First-principles data

compound, space group, method, calculated band gap E_g [eV]
KAc4F13, I-4, r²SCAN, 7.74
MgB12H9, P1, HSE06, 4.17